Calculations on H6 Mn1 Yb2 [Fm-3m, No. 225] with DFT-r2SCAN yield a volume of 9.1 Å³/atom.

With DFT-r2SCAN, we obtain for Cs3 F3 O3 Te1 [R3, No. 146] a mean electron mass of 0.72 m_e.

Calculations on a substitutional N impurity at the Se site (NSe) in Cs1 Se3 Tm1 Zn1 [Cmcm, No. 63] (site 4c at 0 0.95 0.25, in the growth that favours it most) with r²SCAN+rVV10 with HSE06 band edges (remark: further charges may be stable) yield a formation energy with Fermi level at valence band top (charge +2) of 3.14 eV, a formation energy with Fermi level at valence band top (charge +1) of 3.11 eV, a formation energy with Fermi level at valence band top (charge 0) of 2.31 eV and a formation energy with Fermi level at valence band top (charge -1) of 2.73 eV.

With DFT-r2SCAN, we obtain for Ga2 Ru3 Sr1 [P6/mmm, No. 191] (remark: doubtful) a lowest optical phonon at the zone centre (negative if imaginary) of 64.84 cm⁻¹.

With r²SCAN with HSE06 band edges, we obtain for a Ru-site vacancy (VRu) in As2 Ru3 Ti2 [R3m, No. 160] (site 3a at 0 0 0.87, in the growth that favours it most) (remark: further charges may be stable) a formation energy with Fermi level in mid gap of -0.27 eV.

With r²SCAN+rVV10 with HSE06 band edges, we obtain for orthorhombic perovskite NaMgF3(101) with a fcc Ag(111) overlayer (remark: this method failed a lab check: a barrier's change between two metals on one substrate) an electron barrier of 3.65 eV and a hole barrier of 5.96 eV.

Calculations on an O-site vacancy (VO) in benzenesulfonamide [Pc, No. 7] (site 2a at 0.67 0.15 0.26, in equilibrium with the phases into which the crystal would decompose) with r²SCAN+rVV10 with HSE06 band edges (remark: further charges may be stable) yield a formation energy with Fermi level at valence band top (charge 0) of 0.12 eV.

With r²SCAN+rVV10, we obtain for C16H12N2NiO8S4 [P-1] a mean electron mass of 6.60 m_e.

With DFT-r2SCAN, we obtain for Ac1 Cl1 H2 O2 [P21/m, No. 11] a field gradient Vzz (Ac) of 23.9 ×10²¹ V/m², a field gradient's asymmetry (Ac) of 0.19, a field gradient Vzz (Cl) of 1.50 ×10²¹ V/m², a field gradient's asymmetry (Cl) of 0.66, a quadrupole coupling size (Cl) of 2.95 MHz and a highest NQR line (Cl) of 1.58 MHz.

Calculations on hole carriers in As1 Ba1 Mg1 P1 Sr1 [Cmc21, No. 36] with HSE06 with spin–orbit coupling yield a Seebeck coefficient at 600 K (doping 1e+18 per cm³) of 589 μV/K, a Seebeck coefficient at 600 K (doping 1e+19 per cm³) of 394 μV/K, a Seebeck coefficient at 600 K (doping 1e+20 per cm³) of 220 μV/K and a Seebeck coefficient at 600 K (doping 1e+21 per cm³) of 91 μV/K.

Calculations on Al3 Au2 Y1 [C2/m, No. 12] with DFT-r2SCAN yield a bulk modulus of 112 GPa.

Calculations on Cr1 Rh5 Zn4 [P4/mmm, No. 123] with DFT-r2SCAN yield a mean Bader basin volume (Cr) of 9.7 Å³, a mean Bader basin volume (Rh) of 16.4 Å³ and a mean Bader basin volume (Zn) of 10.5 Å³.

With DFT-PBEsol, we obtain for W3ReO12 [I4mm] a density of states within about 0.4 eV of the Fermi level of 0.140 states/eV per atom.

With DFT-r2SCAN, we obtain for NaSr2AlP3 [C2/m] (at 300 K) a lattice thermal conductivity of 1.2 W/(m K), an isotopically pure lattice thermal conductivity of 1.2 W/(m K), a lattice thermal conductivity in 100 nm grains of 0.93 W/(m K), a lattice thermal diffusivity of 0.75 mm²/s, an isochoric heat capacity of 1.58 MJ/(m³ K) and a heat capacity weighted anharmonic linewidth percent of frequency of 3.5.

Calculations on Cl3 F2 Rb2 Sb1 [P-1, No. 2] with r²SCAN+rVV10 yield an energy of formation of -2.22 eV/atom.

Calculations on a substitutional C impurity at the O site (CO) (site 3 of 4) in Ba1 Nb7 O9 [P4/mmm, No. 123] (11.1% C) with PBEsol+DMFT yield a largest lasting moment of a d shell in the paramagnet of 0.152 μB and a largest instantaneous moment of a d shell of 1.639 μB.